Calculated properties

Task: estimate the isotropic Eliashberg theory in r2SCAN result for Al3B8 [P6/mmm] (spin-orbit: if heavy).
Answer: superconducting temperature by isotropic Eliashberg theory in r2SCAN, with any correction for spin-orbit coupling 3.3 K

Task: estimate the isotropic Eliashberg theory in r2SCAN result for Sc₈O₅N [Pmmm] (spin-orbit: if heavy).
Answer: superconducting temperature by isotropic Eliashberg theory in r2SCAN, with any correction for spin-orbit coupling 1.2 K